Calculated properties

| Compound | Symmetry | Theory | Result |
|---|---|---|---|
| Pnma BeAl2O4 (101)/F-43m GaP (100) interface | - | r²SCAN+rVV10 | interfacial work of separation 1.32 J m⁻²; closest atomic contact across the interface 1.95 Å; interface dipole -1.02 eV |
| Al2InRbI8 | P-3 | r²SCAN+rVV10 | occupation n_5p per I atom 5.3; occupied I 5p band center relative to the valence band maximum -2.04 eV |